| compound | space group | method | result |
|---|---|---|---|
| Y5N4 | R-3m | HSE06+D3(BJ) | unit cell volume (hexagonal axes, Z = 3) 432.9 Å³ |
| TiO₂ | #137 | CHGNet 0.3.0+D3(BJ) (machine-learned potential) | volume of the conventional unit cell 60.08 Å³; number of atoms in the cell 6 |
| H₂PbMoO₆ | #148 | PET-OMAD-S (machine-learned potential) | conventional cell volume (hexagonal axes, 30 atoms) 282.0 Å³ |
| Ti4CuAl5 | P4/mmm | PBEsol | volume of the unit cell (Z = 1) 152.0 Å³ |
| MgHgTe₂ | #122 | r²SCAN+SOC | conventional cell volume 550.8 Å³; number of formula units Z 4 |
| Ni3Al | Fm-3m | PET-OMat-S (machine-learned potential) | volume of the unit cell (Z = 4) 180.8 Å³; volume per atom 11.30 Å³ |
| Ag2In6Ga2As7Te3 | C2 | r2SCAN | volume of the conventional unit cell 1144 Å³; number of atoms in the cell 40 |
| ZrZn₂ | #194 | r2SCAN | cell volume (Z = 2) 100.9 Å³ |